Simulation summary

Crystal, Space group, Functional, Remark, Formation energy [eV per atom]
VAlN2, P-4m2, optB88-vdW, doubtful: it includes the strain energy of another functional's geometry, -1.1
La3Si2B12, Cmmm, r²SCAN, -, -0.6